Calculated properties

cubic HfPdCoGa [No. 216]; HSE06; calculated band gap: 0.00 eV
Bi3O4Cl [C2/c]; r2SCAN; energy above the convex hull: 2 meV per atom; cohesive energy of the solid: 3.79 eV atom⁻¹; ρ: 7.90 g/cm^3; formation energy with SOC: -1.190 eV atom⁻¹
rhombohedral Sc₆TeO₁₂ [No. 148], at 600 K; r2SCAN; a-axis phonon thermal conductivity κph: 3.8 W m-1 K-1; b-axis lattice thermal conductivity: 3.8 W m-1 K-1; lattice thermal conductivity along the c axis: 4.6 W m-1 K-1
M-Nb2O5 [I4/mmm], +2% uniaxial strain along [110], other dimensions held; CHGNet 0.3.0 (machine-learned potential); E_strain: 4.318 meV per atom; tension-positive uniaxial stress: 4.480 GPa
tetragonal FrNa₂AsS₄ [No. 121], phosphorus-on-sulfur substitution (P_S), 1 in 16; mTASK; total spin moment per cell: 1.005 μB; maximum local spin moment: 0.397 μB
MgGa2Te4 [I-4], electrons; r2SCAN+SOC; Seebeck coefficient at 900 K and a carrier concentration of 1e+18 cm⁻³: -656 μV/K; Seebeck coefficient at 900 K and a carrier concentration of 1e+19 cm⁻³: -459 μV/K; Seebeck coefficient at 900 K and a carrier concentration of 1e+20 cm⁻³: -272 μV/K; Seebeck coefficient at 900 K and a carrier concentration of 1e+21 cm⁻³: -128 μV/K
MoTi8 [I4/mmm]; r2SCAN; formation enthalpy: 0.06 eV atom⁻¹
triclinic SrCaCo(PO₄)₂ [No. 2]; r2SCAN+U shifted to the HSE06 gap; refractive index n (λ → ∞): 1.68; electronic dielectric constant: 2.82; n at 589 nm: 1.69; long-wavelength birefringence: 0.028; refractive-index anisotropy at 589 nm: 0.030; Vd: 64
fcc In; r2SCAN+rVV10; formation enthalpy: 0.00 eV atom⁻¹
monoclinic Li₂ZrGeS₄ [No. 10]; HSE06; calculated band gap: 0.48 eV
tetragonal La₅Y₄Sc [No. 123]; r2SCAN; cohesive energy of the solid: 3.98 eV atom⁻¹; ρ: 5.22 g/cm^3
monoclinic Sr₃MgAu₃ [No. 12]; r2SCAN; main component Vzz of the EFG tensor at Mg: -0.25 ×10²¹ V/m²; Mg-site field-gradient asymmetry parameter: 0.43; magnitude of CQ(Mg): 1.20 MHz; position of the highest-frequency peak in the magnesium NQR spectrum: 0.347 MHz
CdHg2Zn2Se5 [I-4m2]; r2SCAN; hole eff. mass (directional harmonic avg.): 0.129 mₑ
monoclinic Zr₂Fe₂Ni₅ [No. 12]; r2SCAN+SOC; spin-only magnetisation: 0.59 T
KAg2IrF8 [P2/m]; r2SCAN; product of resistivity and electron mean free path along the least favourable axis: 903 ×10⁻¹⁶ Ω m²; spin polarization of the current: -100 %
triclinic MgAl₂Te₂Se₂ [No. 1]; r2SCAN+rVV10 and r2SCAN; electron Fröhlich coupling constant: 0.621; binding energy of the electron polaron: 24 meV; e⁻ polaron eff. mass: 0.42 mₑ; mean polar LO phonon energy: 38 meV